{"compound": "Sc₆Ge₂Te₃S", "space_group": "C2/m", "method": "DFT (r2SCAN)", "energy above the ground-state hull [meV atom⁻¹]": 17, "E_coh [eV atom⁻¹]": 4.85, "DOS at the Fermi level [per eV per atom]": 0.38, "bare electronic specific heat coefficient γ [mJ/(mol K²)]": 10.6, "D_calc [g/cm³]": 5.06, "spin-orbit-corrected formation energy per atom [eV atom⁻¹]": -1.368}
{"compound": "LaY₂Mg intermetallic", "space_group": "P4/mmm", "method": "DFT (r2SCAN)", "energy above the ground-state hull [meV atom⁻¹]": 19, "E_coh [eV atom⁻¹]": 3.51, "DOS at the Fermi level [per eV per atom]": 0.82, "bare electronic specific heat coefficient γ [mJ/(mol K²)]": 7.72, "D_calc [g/cm³]": 4.43}